First-principles data

We ran r2SCAN meta-GGA on Ti<sub>2</sub>CuAl (#156) and found that its ρλ perpendicular to the c-axis is 13.84 10⁻¹⁶ Ω m² and its ρλ product along [001] is 50.34 10⁻¹⁶ Ω m². When TaRhW<sub>2</sub> (#123) is calculated with r2SCAN meta-GGA, the ρλ perpendicular to the c-axis is 6.645 10⁻¹⁶ Ω m² and the ρλ product along [001] is 8.915 10⁻¹⁶ Ω m². When rock-salt YS (#225) ((001)-plane biaxial strain: +0.8%) is calculated with DFT (PBEsol), the ρλ perpendicular to the c-axis is 9.945 10⁻¹⁶ Ω m², the ρλ product along [001] is 9.538 10⁻¹⁶ Ω m², the strain energy E<sub>s</sub> is 2.277 meV per atom and the mean in-plane stress σ<sub>∥</sub> (positive = tensile) is 2.136 GPa. We ran r2SCAN meta-GGA on tetragonal LaC2 (I4/mmm) and found that its ρλ perpendicular to the c-axis is 14.97 10⁻¹⁶ Ω m² and its ρλ product along [001] is 9.821 10⁻¹⁶ Ω m². We ran DFT (PBEsol) on alpha-Pt<sub>2</sub>Si (under 1.5 GPa) and found that its ρλ perpendicular to the c-axis is 17.42 10⁻¹⁶ Ω m² and its ρλ product along [001] is 6.211 10⁻¹⁶ Ω m². When D022-TiGa<sub>3</sub> (#139) is calculated with DFT (PBEsol), the ρλ perpendicular to the c-axis is 13.84 10⁻¹⁶ Ω m² and the ρλ product along [001] is 15.58 10⁻¹⁶ Ω m². We ran r2SCAN meta-GGA on fcc Cu ((001)-plane biaxial strain: -1.5%) and found that its ρλ perpendicular to the c-axis is 6.540 10⁻¹⁶ Ω m², its ρλ product along [001] is 6.435 10⁻¹⁶ Ω m², its strain energy E<sub>s</sub> is 3.083 meV per atom and its mean in-plane stress σ<sub>∥</sub> (positive = tensile) is -2.847 GPa. When TaWC (P3m1) (on the lattice of TaNbC) is calculated with r2SCAN meta-GGA, the ρλ perpendicular to the c-axis is 11.58 10⁻¹⁶ Ω m² and the ρλ product along [001] is 10.15 10⁻¹⁶ Ω m². We ran r2SCAN meta-GGA on body-centered tetragonal In ((001)-plane biaxial strain: +1%) and found that its ρλ perpendicular to the c-axis is 6.766 10⁻¹⁶ Ω m² and its ρλ product along [001] is 7.707 10⁻¹⁶ Ω m². When WTiN (#160) is calculated with r2SCAN meta-GGA, the ρλ perpendicular to the c-axis is 10.35 10⁻¹⁶ Ω m² and the ρλ product along [001] is 9.269 10⁻¹⁶ Ω m². We ran r2SCAN meta-GGA on RuNi (#166) and found that its ρλ perpendicular to the c-axis is 4.635 10⁻¹⁶ Ω m² and its ρλ product along [001] is 5.045 10⁻¹⁶ Ω m². We ran DFT (PBE) on B2 RuAl (Pm-3m) (-2.25% biaxial strain in the (111) plane) and found that its ρλ perpendicular to the c-axis is 5.488 10⁻¹⁶ Ω m², its ρλ product along [001] is 5.666 10⁻¹⁶ Ω m², its strain energy E<sub>s</sub> is 18.74 meV per atom and its mean in-plane stress σ<sub>∥</sub> (positive = tensile) is -10.04 GPa. We ran DFT (PBEsol) on hcp Cd and found that its ρλ perpendicular to the c-axis is 12.19 10⁻¹⁶ Ω m² and its ρλ product along [001] is 11.50 10⁻¹⁶ Ω m². When white tin (Sn) is calculated with r2SCAN meta-GGA, the ρλ perpendicular to the c-axis is 8.160 10⁻¹⁶ Ω m² and the ρλ product along [001] is 9.636 10⁻¹⁶ Ω m². When AuAg<sub>2</sub>Sn (#187) is calculated with r2SCAN meta-GGA, the ρλ perpendicular to the c-axis is 8.552 10⁻¹⁶ Ω m² and the ρλ product along [001] is 12.83 10⁻¹⁶ Ω m². We ran DFT (PBE) on gamma-TiAl (P4/mmm) and found that its ρλ perpendicular to the c-axis is 8.186 10⁻¹⁶ Ω m² and its ρλ product along [001] is 10.22 10⁻¹⁶ Ω m².